Computed values

BaGaHSn (P3m1), Ga_i by r2SCAN with HSE06 band edges (remark: further charges may be stable) => number of unpaired electrons in the +3 charge state 0.00, number of unpaired electrons in the +2 charge state 1, number of unpaired electrons in the +1 charge state 0.00
Ag3GaZn4 (P4/mmm) by DFT-r2SCAN => density of states at the Fermi energy 0.31 per eV per atom
Ge2OSr2Y2 (I4/mmm) by DFT-r2SCAN => real relative permittivity (n² − k²) at 633 nm 5.6, imaginary permittivity ε″ at 633 nm 12
GeSi3TaW (Cm) by DFT-r2SCAN => density ρ 10.07 g/cm3, average nearest-neighbor distance ⟨dNN⟩ 2.637 Å, unit-cell edge length a 8.673 Å, lattice parameter b 3.269 Å, length of lattice vector c 6.544 Å, lattice parameter β (conventional cell) 112.0 deg
LiCm2IrO6 (P21/c) by DFT-r2SCAN => Cm 6d PDOS per atom integrated over occupied states 1.2, Cm 6d band centre vs. EF (occupied states) -4.37 eV, Cm 5f PDOS per atom integrated over occupied states 7.1, Cm 5f band centre vs. EF (occupied states) -1.90 eV, occupation n_5d per Ir atom 6.4, Ir 5d-band center vs. EF (occupied states) -4.62 eV
Cs2Ge3S8Zn (P21/c), geometry: r2SCAN-rVV10 by CAM-B3LYP (remark: it relaxed far from the starting structure) => calculated E_gap 6.01 eV [lab value: Cs2Ge3S8Zn (phase not stated): band gap = 3.32 eV]
rhombohedral LaAlO3(01-12) deposited on tetragonal Cu2ZnGeS4(001) by r2SCAN+rVV10 => shortest film–substrate distance 1.88 Å
F5PdRb3 (P4/mbm) by DFT-r2SCAN => electron effective mass along the c axis 36 m_e
Al2BiS4 (P4/nnc), F_S by DFT-HSE06 (remark: further charges may be stable) => charge-state transition level (+/-) referenced to the VBM 2.35 eV, charge-state transition level (+/-) under the CBM 1.03 eV
CrLi4O12Po3 (P2) by DFT-r2SCAN => E above hull 152 meV atom⁻¹, cohesive energy 3.94 eV atom⁻¹, density ρ 6.31 g/cm3, formation enthalpy with spin-orbit coupling -1.317 eV atom⁻¹
GeLa2O8Ru (C2) by DFT-r2SCAN => mean atomic volume 13.4 Å^3/atom
Cs2CuO4Pd (Amm2) by r2SCAN+U => magnetic moment 0.12 μB per atom
Ba2Ge3Zn5 (Ibam) by DFT-r2SCAN => ε2 at 0.5 eV excluding the intraband (Drude) term 57, ε2 at 0.75 eV excluding the intraband (Drude) term 45, ε2 at 1 eV excluding the intraband (Drude) term 26, ε2 at 1.25 eV excluding the intraband (Drude) term 19, ε2 at 1.5 eV excluding the intraband (Drude) term 17, ε2 at 2 eV excluding the intraband (Drude) term 20
Ir3Rh3Sc2 (Pmmm) by DFT-r2SCAN => reflectance (λ = 450 nm) 50 %, reflectance (λ = 550 nm) 74 %, reflectance (λ = 633 nm) 75 %, reflectance (λ = 650 nm) 75 %
PuHO (P4/nmm) by DFT-r2SCAN => magnetic moment 0.00 μB per atom
K3Ni2PaO6 (C2/m) by r2SCAN+U => density-of-states mass of conduction electrons 15 m_e, conduction-band effective DOS at 300 K 1.5e+21 cm⁻³, gap to the next-higher conduction band in the same spin channel 0.10 eV, opposite-spin CB edge relative to the overall CB minimum 0.01 eV, hole mass 4.9 m_e, density of states effective mass of holes 3.7 m_e
SiSeS (C2/m), Mn on Si's site by r2SCAN+rVV10 with HSE06 band edges => 0–0 transition energy for electron capture starting from charge state 0 1.70 eV, relaxation energy E_rel (electron capture, initial charge 0) 0.47 eV, mean energy of the phonons coupled to electron capture by a center of charge 0 33 meV, luminescence peak if a centre of charge 0 captures an electron radiatively 1.23 eV, luminescence band width at 300 K for capture of an electron by the defect with charge 0 0.39 eV
MgTe (P63/m) by r2SCAN+rVV10 => avg. on-site spring constant k of Mg 79 N/m, avg. on-site spring constant k of Te 89 N/m
AgNiSrZn (R3m), at the lattice parameters of SrIrNiZn by DFT-r2SCAN => average DOS within approximately ±0.2 eV of the Fermi level 0.429 states/eV per atom, ⟨vF⟩ 5.120 10⁵ m/s, ħω_p (directional average) 4.147 eV, ωp (basal plane) 4.854 eV, ωp ∥ c 2.115 eV, ρ × λ (directional average) 18.16 10⁻¹⁶ Ω m²
NiRb2Sb2 (Cmcm) by PBEsol+U => calculated minimum direct energy gap 0.967 eV
La3S7Sc2 (Cm) by DFT-r2SCAN => plasma frequency 1.95 eV, square root of the mean-square Fermi velocity 5.05 ×10⁵ m/s, λ × ρ0 66.3 ×10⁻¹⁶ Ω m², plasma frequency along the direction where it is lowest 0.70 eV, highest plasma frequency ωp in any direction 2.95 eV, ρ × λ (best axis) 30.3 ×10⁻¹⁶ Ω m²
Sc2MgAu3 (P4/mmm) by DFT-r2SCAN => spectral width of the indefinite-permittivity range 0.00 eV, ⟨ε2^inter⟩ (800–2500 nm) 28
Co4N (Pm-3m), +1.5% biaxial strain in the (001) plane by GAM => mean atomic volume 10.8 Å^3/atom
Fe4Ni3Si (Immm) by DFT-r2SCAN => product of resistivity and electron mean free path along the least favourable axis 15.4 ×10⁻¹⁶ Ω m², spin polarization P of the electric current 76 %